Simulation summary

According to r2SCAN, BaPtZn4 (space group Pmma) has a calculated E_gap of 0.0 eV. At the r2SCAN level, Rb2Zr(AsO4)2 (space group P-3) shows a calculated E_gap of 5.0 eV. According to HSE06, FH3K4 (space group I4/mmm) has a calculated E_gap of 4.8 eV. At the HSE06 level, rubidium carnallite (RbMgCl3·6H2O) shows a calculated E_gap of 6.7 eV.